Computed values

Crystal	Space group	Theory	Result
monoclinic Mg4SiS6	Cc, No. 9	r2SCAN	stiffness matrix element C44 22.7 GPa; stiffness matrix element C55 22.2 GPa; stiffness matrix element C66 22.5 GPa; stiffness matrix element C15 -3.4 GPa; stiffness matrix element C25 0.2 GPa; stiffness matrix element C35 0.7 GPa
Ni2NbAl	P63/mmc	r2SCAN	stiffness matrix element C11 329 GPa; stiffness matrix element C12 131 GPa; stiffness matrix element C13 118 GPa; stiffness matrix element C33 371 GPa; stiffness matrix element C44 76.7 GPa
monoclinic C14H10F2N2	P21/c, No. 14	r2SCAN+rVV10	stiffness matrix element C44 9.5 GPa; stiffness matrix element C55 5.7 GPa; stiffness matrix element C66 4.5 GPa; stiffness matrix element C15 -0.3 GPa; stiffness matrix element C25 6.2 GPa; stiffness matrix element C35 1.3 GPa
orthorhombic AlVF5	Immm, No. 71	r2SCAN+U	stiffness matrix element C44 7.5 GPa; stiffness matrix element C55 24.1 GPa; stiffness matrix element C66 63.9 GPa
La3GeSe2	Immm	r2SCAN+rVV10	stiffness matrix element C44 25.1 GPa; stiffness matrix element C55 72.4 GPa; stiffness matrix element C66 27.2 GPa
orthorhombic Sc7Pd2Se2	Imm2, No. 44	r2SCAN	stiffness matrix element C11 130 GPa; stiffness matrix element C12 68.8 GPa; stiffness matrix element C13 63.5 GPa; stiffness matrix element C22 149 GPa; stiffness matrix element C23 57.5 GPa; stiffness matrix element C33 114 GPa
RhTeS	P213	r2SCAN	stiffness matrix element C11 205 GPa; stiffness matrix element C12 63.4 GPa; stiffness matrix element C44 44.2 GPa
monoclinic Gd2Re3B6	C2/c, No. 15	r2SCAN	stiffness matrix element C44 130 GPa; stiffness matrix element C55 143 GPa; stiffness matrix element C66 118 GPa; stiffness matrix element C15 42.1 GPa; stiffness matrix element C25 -7.6 GPa; stiffness matrix element C35 -10.6 GPa